compound	symmetry	system	method	magnetic ions' share of the states at the poorer edge of the gap by DMFT, taken as 0 if there is no gap or a wide band sets it [%]
GdFeAl4	P2_1/m	double counting: fixed, bands: r2scan, kelvin: 600	r²SCAN+DMFT at 600 K with a fixed double counting	0.00
Cu3MgAl2O6	C2/m	u: 9.3, double counting: fixed, bands: pbesol, kelvin: 600	PBEsol+DMFT at 600 K with U = 9.3 eV and a fixed double counting	0.00